First-principles data

Formula & Symmetry & Functional & Remark & ΔEf [eV atom⁻¹] \\
\hline
Ti2PdSi2 & P4/mbm & r2SCAN+SOC & doubtful: it includes the strain energy of another functional's geometry & -0.81 \\
AgTa & P4/mmm & SevenNet-l3i5 (machine-learned potential) & - & 0.34 \\